First-principles data

CsKTe [P4/nmm] was studied in r2SCAN+rVV10, where its heat of formation equals -1.25 eV per atom.

Within DFT (r2SCAN), the Sc-Ag-Sn compound ScAgSn2 [No. 123] is found to have a heat of formation of -0.32 eV per atom.

Within r2SCAN+rVV10, Co2B [I4/mcm] is found to have a heat of formation of -0.20 eV per atom.

Within DFT (r2SCAN), actinium magnesium osmium oxide (AcMgOsO6) [No. 149] is found to have a heat of formation of -2.26 eV per atom.